Formula; Symmetry; Functional; Remark; Volume of the unit cell (4 atoms) [Å³]
Al; Fm-3m; DFT (PBEsol); doubtful; 64.74